First-principles data

LiSiBS4 [I-4]
functional: DFT (r2SCAN)
58.4 nm reflectivity calculated with time-dependent DFT: 13.6 %
30.4 nm reflectivity calculated with time-dependent DFT: 0.28 %
attenuation length at a wavelength of 58.4 nm from time-dependent DFT: 15.6 nm
attenuation length at a wavelength of 30.4 nm from time-dependent DFT: 237.4 nm